monoclinic Ag2AlGaS4 (C2, #5); PET-OMAD-S (machine-learned potential); energy of mixing from AgGaS2 and AgAlS2 in the I-42d structure: 1.397 meV/atom